Q: What does PBEsol give for orthorhombic Ge1 Si1 (space group Imm2)?
A: The unit cell volume is 257.4 Å³ and the number of formula units Z is 6.

Task: estimate the r2SCAN result for Ca2Pd12Si7 (space group P-3).
Answer: unit cell volume (Z = 1) 328.2 Å³

Q: What does PET-OMat-S (machine-learned potential) give for tetragonal Al1 B1 Hf1 Ti2 (space group P4/mmm)?
A: The unit cell volume (5 atoms) is 83.34 Å³.

Q: What does r²SCAN+rVV10 give for tetragonal Bi1 In4 Te2 (space group I4_1/amd)?
A: The unit cell volume is 905.8 Å³, the number of formula units Z is 4 and the volume per atom is 32.35 Å³.